| compound | symmetry | method | result |
|---|---|---|---|
| NbRhPd2 | I4/mmm | r2SCAN meta-GGA | ω_p 3.47 eV; square root of the mean-square Fermi velocity 4.08 ×10⁵ m/s; resistivity–mean free path product (ρλ) 20.1 ×10⁻¹⁶ Ω m²; smallest intraband plasma frequency 3.39 eV; maximum plasma energy ħω_p 3.61 eV; ρλ product along the best axis 17.8 ×10⁻¹⁶ Ω m² |
| Al2Au5Y | No. 71 | r2SCAN meta-GGA | ω_p 5.13 eV; square root of the mean-square Fermi velocity 7.58 ×10⁵ m/s; resistivity–mean free path product (ρλ) 14.9 ×10⁻¹⁶ Ω m²; smallest intraband plasma frequency 4.24 eV; maximum plasma energy ħω_p 5.54 eV; ρλ product along the best axis 13.1 ×10⁻¹⁶ Ω m² |
| PtPd6Ni2 | No. 12 | r2SCAN meta-GGA | ω_p 4.56 eV; square root of the mean-square Fermi velocity 3.51 ×10⁵ m/s; resistivity–mean free path product (ρλ) 11.0 ×10⁻¹⁶ Ω m²; smallest intraband plasma frequency 4.28 eV; maximum plasma energy ħω_p 4.72 eV; ρλ product along the best axis 9.41 ×10⁻¹⁶ Ω m² |
| EuNaB12 | No. 225 | r2SCAN meta-GGA | ω_p 1.14 eV; square root of the mean-square Fermi velocity 2.11 ×10⁵ m/s; resistivity–mean free path product (ρλ) 109 ×10⁻¹⁶ Ω m² |
| Sn2NiSr | No. 166 | r2SCAN meta-GGA | ω_p 4.43 eV; square root of the mean-square Fermi velocity 7.39 ×10⁵ m/s; resistivity–mean free path product (ρλ) 18.8 ×10⁻¹⁶ Ω m²; smallest intraband plasma frequency 3.38 eV; maximum plasma energy ħω_p 4.87 eV; ρλ product along the best axis 15.8 ×10⁻¹⁶ Ω m² |
| Zn2Ni3Mn | No. 123 | r2SCAN meta-GGA | ω_p 5.68 eV; square root of the mean-square Fermi velocity 6.47 ×10⁵ m/s; resistivity–mean free path product (ρλ) 11.4 ×10⁻¹⁶ Ω m²; smallest intraband plasma frequency 5.63 eV; maximum plasma energy ħω_p 5.70 eV; ρλ product along the best axis 10.8 ×10⁻¹⁶ Ω m² |
| Ag3Ge4Te8 | No. 12 | r²SCAN+rVV10 | ω_p 3.81 eV; square root of the mean-square Fermi velocity 5.44 ×10⁵ m/s; resistivity–mean free path product (ρλ) 19.9 ×10⁻¹⁶ Ω m²; smallest intraband plasma frequency 3.60 eV; maximum plasma energy ħω_p 4.03 eV; ρλ product along the best axis 18.7 ×10⁻¹⁶ Ω m² |
| Pd9Hf2Y | No. 123 | r2SCAN meta-GGA | ω_p 3.54 eV; square root of the mean-square Fermi velocity 8.14 ×10⁵ m/s; resistivity–mean free path product (ρλ) 33.5 ×10⁻¹⁶ Ω m²; smallest intraband plasma frequency 3.40 eV; maximum plasma energy ħω_p 3.61 eV; ρλ product along the best axis 30.8 ×10⁻¹⁶ Ω m² |
| Sc3ZrPt4 | I4/mmm | r2SCAN meta-GGA | ω_p 6.23 eV; square root of the mean-square Fermi velocity 6.16 ×10⁵ m/s; resistivity–mean free path product (ρλ) 8.15 ×10⁻¹⁶ Ω m²; smallest intraband plasma frequency 5.95 eV; maximum plasma energy ħω_p 6.37 eV; ρλ product along the best axis 7.94 ×10⁻¹⁶ Ω m² |
| Y6IrTe2 | P-62m | r²SCAN+rVV10 | ω_p 1.80 eV; square root of the mean-square Fermi velocity 2.12 ×10⁵ m/s; resistivity–mean free path product (ρλ) 35.6 ×10⁻¹⁶ Ω m²; smallest intraband plasma frequency 1.38 eV; maximum plasma energy ħω_p 2.44 eV; ρλ product along the best axis 20.5 ×10⁻¹⁶ Ω m² |
| Ti5NbO12 | C2/m | r²SCAN+U | ω_p 1.69 eV; square root of the mean-square Fermi velocity 1.99 ×10⁵ m/s; resistivity–mean free path product (ρλ) 37.5 ×10⁻¹⁶ Ω m²; smallest intraband plasma frequency 1.51 eV; maximum plasma energy ħω_p 1.79 eV; ρλ product along the best axis 32.9 ×10⁻¹⁶ Ω m² |
| Ag3Ca2F8 | No. 12 | r2SCAN meta-GGA | ω_p 0.56 eV; square root of the mean-square Fermi velocity 0.52 ×10⁵ m/s; resistivity–mean free path product (ρλ) 90.7 ×10⁻¹⁶ Ω m²; smallest intraband plasma frequency 0.47 eV; maximum plasma energy ħω_p 0.68 eV; ρλ product along the best axis 69.5 ×10⁻¹⁶ Ω m² |
| InPd2Zr2 | No. 127 | r2SCAN meta-GGA | ω_p 3.50 eV; square root of the mean-square Fermi velocity 4.14 ×10⁵ m/s; resistivity–mean free path product (ρλ) 17.4 ×10⁻¹⁶ Ω m²; smallest intraband plasma frequency 2.43 eV; maximum plasma energy ħω_p 4.99 eV; ρλ product along the best axis 9.00 ×10⁻¹⁶ Ω m² |
| CrAgKBr6 | No. 149 | r²SCAN+U+rVV10 | ω_p 0.55 eV; square root of the mean-square Fermi velocity 0.63 ×10⁵ m/s; resistivity–mean free path product (ρλ) 111 ×10⁻¹⁶ Ω m²; smallest intraband plasma frequency 0.50 eV; maximum plasma energy ħω_p 0.58 eV; ρλ product along the best axis 110 ×10⁻¹⁶ Ω m² |
| InCu2Ca2 | No. 65 | r2SCAN meta-GGA | ω_p 5.36 eV; square root of the mean-square Fermi velocity 6.57 ×10⁵ m/s; resistivity–mean free path product (ρλ) 12.8 ×10⁻¹⁶ Ω m²; smallest intraband plasma frequency 4.69 eV; maximum plasma energy ħω_p 5.69 eV; ρλ product along the best axis 11.2 ×10⁻¹⁶ Ω m² |
| La2Rh3IrGe4 | P-4m2 | r2SCAN meta-GGA | ω_p 4.00 eV; square root of the mean-square Fermi velocity 5.36 ×10⁵ m/s; resistivity–mean free path product (ρλ) 17.8 ×10⁻¹⁶ Ω m²; smallest intraband plasma frequency 3.13 eV; maximum plasma energy ħω_p 5.33 eV; ρλ product along the best axis 11.0 ×10⁻¹⁶ Ω m² |
| MgIn2Sn3 | Cmmm | r2SCAN meta-GGA | ω_p 7.25 eV; square root of the mean-square Fermi velocity 11.0 ×10⁵ m/s; resistivity–mean free path product (ρλ) 10.8 ×10⁻¹⁶ Ω m²; smallest intraband plasma frequency 5.90 eV; maximum plasma energy ħω_p 8.29 eV; ρλ product along the best axis 8.69 ×10⁻¹⁶ Ω m² |
| Zn4Ni2Sc | No. 139 | r2SCAN meta-GGA | ω_p 4.34 eV; square root of the mean-square Fermi velocity 4.74 ×10⁵ m/s; resistivity–mean free path product (ρλ) 13.3 ×10⁻¹⁶ Ω m²; smallest intraband plasma frequency 3.70 eV; maximum plasma energy ħω_p 4.63 eV; ρλ product along the best axis 12.1 ×10⁻¹⁶ Ω m² |
| Zn3Cu2Sc3 | No. 189 | r2SCAN meta-GGA | ω_p 4.17 eV; square root of the mean-square Fermi velocity 4.15 ×10⁵ m/s; resistivity–mean free path product (ρλ) 12.7 ×10⁻¹⁶ Ω m²; smallest intraband plasma frequency 2.73 eV; maximum plasma energy ħω_p 6.10 eV; ρλ product along the best axis 6.00 ×10⁻¹⁶ Ω m² |
| PtLa7Br12 | No. 148 | r²SCAN+rVV10 | ω_p 1.04 eV; square root of the mean-square Fermi velocity 2.75 ×10⁵ m/s; resistivity–mean free path product (ρλ) 128 ×10⁻¹⁶ Ω m²; smallest intraband plasma frequency 0.26 eV; maximum plasma energy ħω_p 1.77 eV; ρλ product along the best axis 45.2 ×10⁻¹⁶ Ω m² |
| PdAg3Cl8 | No. 166 | r²SCAN+rVV10 | ω_p 0.83 eV; square root of the mean-square Fermi velocity 0.97 ×10⁵ m/s; resistivity–mean free path product (ρλ) 77.2 ×10⁻¹⁶ Ω m²; smallest intraband plasma frequency 0.56 eV; maximum plasma energy ħω_p 0.93 eV; ρλ product along the best axis 61.1 ×10⁻¹⁶ Ω m² |
| Zn3Pd12As | No. 123 | r2SCAN meta-GGA | ω_p 3.83 eV; square root of the mean-square Fermi velocity 3.08 ×10⁵ m/s; resistivity–mean free path product (ρλ) 12.6 ×10⁻¹⁶ Ω m²; smallest intraband plasma frequency 3.06 eV; maximum plasma energy ħω_p 4.16 eV; ρλ product along the best axis 10.6 ×10⁻¹⁶ Ω m² |
| Ni12NbGe3 | No. 123 | r2SCAN meta-GGA | ω_p 2.06 eV; square root of the mean-square Fermi velocity 2.89 ×10⁵ m/s; resistivity–mean free path product (ρλ) 34.0 ×10⁻¹⁶ Ω m²; smallest intraband plasma frequency 1.00 eV; maximum plasma energy ħω_p 2.42 eV; ρλ product along the best axis 24.5 ×10⁻¹⁶ Ω m² |
| NpCo2 | R3m | r2SCAN meta-GGA | ω_p 1.11 eV; square root of the mean-square Fermi velocity 0.77 ×10⁵ m/s; resistivity–mean free path product (ρλ) 37.4 ×10⁻¹⁶ Ω m²; smallest intraband plasma frequency 1.10 eV; maximum plasma energy ħω_p 1.11 eV; ρλ product along the best axis 34.3 ×10⁻¹⁶ Ω m² |
| AlTi5 | No. 189 | r2SCAN meta-GGA | ω_p 2.78 eV; square root of the mean-square Fermi velocity 2.62 ×10⁵ m/s; resistivity–mean free path product (ρλ) 17.1 ×10⁻¹⁶ Ω m²; smallest intraband plasma frequency 2.61 eV; maximum plasma energy ħω_p 3.10 eV; ρλ product along the best axis 14.3 ×10⁻¹⁶ Ω m² |
| CrRuO4 | Cmmm | r²SCAN+U | ω_p 2.58 eV; square root of the mean-square Fermi velocity 2.74 ×10⁵ m/s; resistivity–mean free path product (ρλ) 21.5 ×10⁻¹⁶ Ω m²; smallest intraband plasma frequency 2.33 eV; maximum plasma energy ħω_p 2.79 eV; ρλ product along the best axis 18.4 ×10⁻¹⁶ Ω m² |
| Sn4PdRhSr2 | No. 38 | r2SCAN meta-GGA | ω_p 4.47 eV; square root of the mean-square Fermi velocity 7.06 ×10⁵ m/s; resistivity–mean free path product (ρλ) 17.9 ×10⁻¹⁶ Ω m²; smallest intraband plasma frequency 3.85 eV; maximum plasma energy ħω_p 4.91 eV; ρλ product along the best axis 14.5 ×10⁻¹⁶ Ω m² |
| Au2NpSi2 | No. 139 | r2SCAN meta-GGA | ω_p 3.80 eV; square root of the mean-square Fermi velocity 6.24 ×10⁵ m/s; resistivity–mean free path product (ρλ) 22.7 ×10⁻¹⁶ Ω m²; smallest intraband plasma frequency 3.56 eV; maximum plasma energy ħω_p 3.91 eV; ρλ product along the best axis 22.7 ×10⁻¹⁶ Ω m² |
| SnGa2Mg | No. 123 | r2SCAN meta-GGA | ω_p 9.66 eV; square root of the mean-square Fermi velocity 13.5 ×10⁵ m/s; resistivity–mean free path product (ρλ) 7.38 ×10⁻¹⁶ Ω m²; smallest intraband plasma frequency 9.55 eV; maximum plasma energy ħω_p 9.89 eV; ρλ product along the best axis 7.25 ×10⁻¹⁶ Ω m² |
| Pt6GdCe | No. 123 | r2SCAN meta-GGA | ω_p 3.53 eV; square root of the mean-square Fermi velocity 4.51 ×10⁵ m/s; resistivity–mean free path product (ρλ) 20.3 ×10⁻¹⁶ Ω m²; smallest intraband plasma frequency 3.05 eV; maximum plasma energy ħω_p 3.74 eV; ρλ product along the best axis 18.7 ×10⁻¹⁶ Ω m² |
| PbYb2 | No. 194 | r2SCAN meta-GGA | ω_p 1.62 eV; square root of the mean-square Fermi velocity 2.57 ×10⁵ m/s; resistivity–mean free path product (ρλ) 60.5 ×10⁻¹⁶ Ω m²; smallest intraband plasma frequency 1.61 eV; maximum plasma energy ħω_p 1.62 eV; ρλ product along the best axis 54.2 ×10⁻¹⁶ Ω m² |
| Sc6SbS5 | No. 12 | r2SCAN meta-GGA | ω_p 3.64 eV; square root of the mean-square Fermi velocity 4.50 ×10⁵ m/s; resistivity–mean free path product (ρλ) 17.7 ×10⁻¹⁶ Ω m²; smallest intraband plasma frequency 3.08 eV; maximum plasma energy ħω_p 3.92 eV; ρλ product along the best axis 15.9 ×10⁻¹⁶ Ω m² |